Crystal & Symmetry & Theory & Result \\
\hline
FeAuSb4 & P2/m & PET-OMat-S (machine-learned potential) & unit cell volume 142.0 Å³; number of formula units Z 1 \\
Ba$_{2}$CuZn & P6$_{3}$/mmc, No. 194 & WC & unit cell volume 274.6 Å³; number of atoms in the cell 8 \\
Sn2SSe3 & Pm & PBE+D3 & unit cell volume 155.4 Å³; number of formula units Z 1 \\
MgZnO$_{2}$ & P3m1, No. 156 & r²SCAN & volume of the conventional unit cell 47.28 Å³; number of atoms in the cell 4; volume per atom 11.82 Å³ \\